{"formula": "intermetallic Ru2IrNi", "sg": "P3m1, No. 156", "xc": "LDA", "density of states within about 0.2 eV of the Fermi energy [states/eV per atom]": 0.968, "mean carrier speed at the Fermi energy [10⁵ m/s]": 4.068}
{"formula": "MnVAs2Br2", "sg": "Pm, No. 6", "xc": "PBE", "remark": "doubtful", "density of states within about 0.2 eV of the Fermi energy [states/eV per atom]": 0.368, "spin polarization P close to the Fermi level [%]": 21.30}
{"formula": "ScMgGe", "sg": "P63/mmc", "xc": "LDA", "density of states within about 0.2 eV of the Fermi energy [states/eV per atom]": 0.480}
{"formula": "zincblende FeN", "case": "(110) facet, thickness t = 7.4 Å", "xc": "LDA", "remark": "doubtful", "density of states within about 0.2 eV of the Fermi energy [states/eV per atom]": 0.537}